TaN in P-62m by rev-vdW-DF2 -> conventional cell volume (Z = 3) 67.89 Å³
LiMgPdAu in F4̄3m, cubic by PET-OMat-S (machine-learned potential) -> unit cell volume (16 atoms) 260.6 Å³
TbScS₃ in R32, rhombohedral by r²SCAN -> conventional cell volume (hexagonal axes) 702.3 Å³, number of formula units Z 6
Zn₂AgInTe₄ in I4̄2m, tetragonal by HSE06 -> cell volume (Z = 2) 503.4 Å³, volume per atom 31.46 Å³